Calculated properties

Task: estimate the r²SCAN result for Sc6As3Se2S (space group C2/m).
Answer: optical dielectric constant (real part, 633 nm) 5.8 and imaginary part of the dielectric function at 633 nm 5.1

Task: estimate the r²SCAN result for Pd5Si (space group Cm).
Answer: optical dielectric constant (real part, 633 nm) -7.2 and imaginary part of the dielectric function at 633 nm 17

Q: What does r²SCAN give for ScIn2 (space group Cmmm)?
A: The optical dielectric constant (real part, 633 nm) is -5.9 and the imaginary part of the dielectric function at 633 nm is 27.

Task: estimate the r²SCAN result for AgPd3Sc4 (space group P4/mmm).
Answer: optical dielectric constant (real part, 633 nm) -4.9 and imaginary part of the dielectric function at 633 nm 5.5

Q: What does r²SCAN give for IrNi4Ca (space group Cmmm)?
A: The optical dielectric constant (real part, 633 nm) is -7.8 and the imaginary part of the dielectric function at 633 nm is 27.

Task: estimate the r²SCAN result for SnMn3 (space group Pm-3n).
Answer: optical dielectric constant (real part, 633 nm) -3.8 and imaginary part of the dielectric function at 633 nm 19

Q: What does r²SCAN give for Nb2NiIr5 (space group Amm2)?
A: The optical dielectric constant (real part, 633 nm) is 17 and the imaginary part of the dielectric function at 633 nm is 32.

Q: What does r²SCAN give for Sc2Al2Ge2C (space group I4/mmm)?
A: The optical dielectric constant (real part, 633 nm) is 6.4 and the imaginary part of the dielectric function at 633 nm is 25.

Task: estimate the r²SCAN result for Ga9ZnY2 (space group P4/mmm).
Answer: optical dielectric constant (real part, 633 nm) -26 and imaginary part of the dielectric function at 633 nm 42

Q: What does r²SCAN give for Zn5Au4Cu (space group P4/mmm)?
A: The optical dielectric constant (real part, 633 nm) is -12 and the imaginary part of the dielectric function at 633 nm is 8.4.

Task: estimate the r²SCAN result for In3ZnPd4Ba2 (space group P-4m2).
Answer: optical dielectric constant (real part, 633 nm) -11 and imaginary part of the dielectric function at 633 nm 12

Q: What does r²SCAN give for IrScGe (space group P4/nmm)?
A: The optical dielectric constant (real part, 633 nm) is 12 and the imaginary part of the dielectric function at 633 nm is 10.

Q: What does r²SCAN give for Ga2Au3Ag4 (space group C2/m)?
A: The optical dielectric constant (real part, 633 nm) is -19 and the imaginary part of the dielectric function at 633 nm is 13.

Task: estimate the r²SCAN result for AlGa4Zn4 (space group I4/mmm).
Answer: optical dielectric constant (real part, 633 nm) -47 and imaginary part of the dielectric function at 633 nm 31

Task: estimate the r²SCAN result for Rh6HfGe4 (space group P-6m2).
Answer: optical dielectric constant (real part, 633 nm) 3.1 and imaginary part of the dielectric function at 633 nm 23

Task: estimate the r²SCAN result for Rh4WMg3 (space group P4/mmm).
Answer: optical dielectric constant (real part, 633 nm) -6.4 and imaginary part of the dielectric function at 633 nm 17

Q: What does r²SCAN give for AlCu2PtSc4 (space group R-3m)?
A: The optical dielectric constant (real part, 633 nm) is -2.1 and the imaginary part of the dielectric function at 633 nm is 13.

Task: estimate the r²SCAN result for Pd2CuSn (space group Pmmn).
Answer: optical dielectric constant (real part, 633 nm) -4.1 and imaginary part of the dielectric function at 633 nm 8.4

Task: estimate the r²SCAN result for Zn3AgHf8 (space group P4/mmm).
Answer: optical dielectric constant (real part, 633 nm) 6.7 and imaginary part of the dielectric function at 633 nm 20

Task: estimate the r²SCAN result for Zn5AgCu (space group P4/mmm).
Answer: optical dielectric constant (real part, 633 nm) -14 and imaginary part of the dielectric function at 633 nm 7.4

Q: What does r²SCAN give for Ga4Ir3Sr (space group P4/mmm)?
A: The optical dielectric constant (real part, 633 nm) is -3.2 and the imaginary part of the dielectric function at 633 nm is 19.

Task: estimate the r²SCAN result for TlYb2 (space group Pnma).
Answer: optical dielectric constant (real part, 633 nm) -2.7 and imaginary part of the dielectric function at 633 nm 19

Task: estimate the r²SCAN result for InAu5Ag4 (space group P4/mmm).
Answer: optical dielectric constant (real part, 633 nm) -19 and imaginary part of the dielectric function at 633 nm 5.7

Task: estimate the r2SCAN+rVV10 result for Hf2GaTe (space group Cmcm).
Answer: optical dielectric constant (real part, 633 nm) 3.4 and imaginary part of the dielectric function at 633 nm 12

Task: estimate the r²SCAN result for ZnPdSrGe2 (space group I-4m2).
Answer: optical dielectric constant (real part, 633 nm) 4.2 and imaginary part of the dielectric function at 633 nm 12

Q: What does r²SCAN give for Ca2LaAg3 (space group P4/mmm)?
A: The optical dielectric constant (real part, 633 nm) is -5.0 and the imaginary part of the dielectric function at 633 nm is 8.2.

Q: What does r²SCAN give for La2Zn4Al3Ge (space group P-4m2)?
A: The optical dielectric constant (real part, 633 nm) is -3.1 and the imaginary part of the dielectric function at 633 nm is 29.

Q: What does r²SCAN give for Zn2AuNi (space group I4/mmm)?
A: The optical dielectric constant (real part, 633 nm) is -5.1 and the imaginary part of the dielectric function at 633 nm is 13.

Task: estimate the r²SCAN result for BiPd4As3 (space group Imm2).
Answer: optical dielectric constant (real part, 633 nm) -6.0 and imaginary part of the dielectric function at 633 nm 23

Q: What does r²SCAN give for Ca2AgGa2 (space group P4/mbm)?
A: The optical dielectric constant (real part, 633 nm) is -13 and the imaginary part of the dielectric function at 633 nm is 12.

Q: What does r²SCAN give for LaAgAu (space group Immm)?
A: The optical dielectric constant (real part, 633 nm) is -7.8 and the imaginary part of the dielectric function at 633 nm is 7.7.

Task: estimate the r²SCAN result for Ga2CoFe (space group P4/mmm).
Answer: optical dielectric constant (real part, 633 nm) -0.73 and imaginary part of the dielectric function at 633 nm 14